formula  space group  theory  result
NbMoN  P31m  DFT (PBEsol)  unit cell volume 113.3 Å³; number of formula units Z 3; volume per atom 12.59 Å³
LaZr<sub>2</sub>Pd<sub>2</sub>  I4/mmm  PET-OMat-S (machine-learned potential)  unit cell volume 238.5 Å³; number of atoms in the cell 10; volume per atom 23.85 Å³